Calculated properties

glassy O<sub>75</sub>W<sub>25</sub>, interstitial Ag atom (Ag<sub>i</sub>), site-mean value, electron chemical potential at the VBM, atomic chemical potential from face-centered cubic Ag
functional: r2SCAN
remark: the same calculation in HSE06 failed its lab check; a learned potential made the glass
E<sub>f</sub> (q = +2): -2.74 eV
E<sub>f</sub> (q = +1): -2.18 eV
E<sub>f</sub> (q = 0): 0.35 eV
E<sub>f</sub> (q = -1): 3.08 eV

glassy O<sub>71.43</sub>Nb<sub>28.57</sub>, Si substituting for Nb (Si<sub>Nb</sub>), mean over sites, Fermi level at the valence band's top, against Si and bcc Nb
functional: r2SCAN
remark: the same calculation in HSE06 failed its lab check; a learned potential made the glass
E<sub>f</sub> (q = 0): 2.58 eV
E<sub>f</sub> (q = -1): 3.08 eV
E<sub>f</sub> (q = -2): 6.29 eV
E<sub>f</sub> (q = -3): 9.62 eV